According to r2SCAN+U, FeSeO4F (space group C2/c, #15) (temp. 300 K) has a force from third-order IFCs as % of that from second-order IFCs at classical thermal displacements of 16, a four-phonon scattering as a percentage of all scattering of heat-carrying phonons of 19 and a 100 × κC/(κP + κC) of 11.